| compound | space group | system | functional | remark | result |
|---|---|---|---|---|---|
| fcc Al(110)/orthorhombic Sr$_{3}$As$_{4}$(010) Schottky contact | - | - | r2SCAN+rVV10 with HSE06 band edges | this method failed a lab check: a barrier's change between two metals on one substrate | electron barrier 0.313 eV; hole barrier 0.818 eV |
| Ni$_{2}$Se$_{3}$O$_{8}$ | C2/c, #15 | - | r2SCAN+U shifted to the HSE06 gap | - | onset of direct absorption at 1 per μm 4.72 eV; calculated onset above band gap 0.11 eV; onset of direct absorption at 10 per μm 5.05 eV; direct absorption at 589 nm 0.00 per μm; efficiency of an ideal solar cell 0.5 μm thick by direct absorption 0.0 % |
| LaScGe$_{2}$O$_{7}$ | C2, #5 | - | r2SCAN meta-GGA | - | bulk over shear modulus 2.49; longitudinal sound speed 6.24 km/s; transverse sound speed 3.19 km/s; mean sound speed 3.58 km/s; Debye temperature 445 K; minimum lattice thermal conductivity 1.2 W/(m K) |
| Ba2IrPt3Ge4 | P-4m2 | 193Ir Mössbauer spectrum | r2SCAN meta-GGA | - | isomer shift against Ir metal (Ir) -0.34 mm/s |